First-principles data

Crystal  Symmetry  Functional  Result
CaMnTiN3  P4/nmm  r²SCAN  unit cell volume 156.7 Å³; number of atoms in the cell 12
Cs3(P2O2F10)(PF6)  P-1  r2SCAN+rVV10  unit cell volume 371.3 Å³; number of formula units Z 1
ordered Cd0.625Zn0.375S0.5Se0.5  Cm  PET-MAD-S 1.6 (machine-learned potential)  conventional cell volume 791.4 Å³; number of atoms in the cell 32
γ''-NbNi3  I4/mmm  DFT-LDA  volume of the conventional unit cell (Z = 2) 93.62 Å³
Co4Pt6Ni2CuAu3  P1  MACE-MPA-0 (machine-learned potential)  volume of the conventional unit cell (16 atoms) 229.1 Å³; volume per atom 14.32 Å³
In27Bi25O  P1  r2SCAN+rVV10  unit-cell volume (53 atoms) 1596 Å³
AlGaN2  P-3m1  MN15  volume of the unit cell 104.4 Å³; number of formula units Z 3
Sc2Mg2AgAu2Zn  P-4m2  r²SCAN  cell volume (8 atoms) 145.7 Å³